First-principles data

film of Si3N4(10-10) [P31c] on Ca4Sb2O(001) [I4/mmm]
functional: r2SCAN+rVV10 with HSE06 band edges
valence offset (film less substrate): -2.36 eV
conduction offset (film less substrate): 2.42 eV